Calculated properties

At the r2SCAN+rVV10 level, MoTeO6 (R-3) shows a density of 5.64 g/cm³, an energy above competing phases of 53 meV/atom and a cohesive energy of 4.70 eV/atom.
At the r2SCAN meta-GGA level, BaTl3 (Pm-3m) shows a density of 9.44 g/cm³, an energy above competing phases of 87 meV/atom, a cohesive energy of 2.38 eV/atom and a states at Fermi level of 0.78 per eV per atom.
According to r2SCAN+rVV10, MgIn2Te4 (I-42m) has a density of 5.17 g/cm³, an energy above competing phases of -13 meV/atom and a cohesive energy of 3.05 eV/atom. In the lab, it shows a density of 5.39 g/cm³ (β-Cu2HgI4 type).
At the r2SCAN meta-GGA level, Na3BO3 (P21/c) shows a density of 2.54 g/cm³, an energy above competing phases of -73 meV/atom and a cohesive energy of 4.70 eV/atom.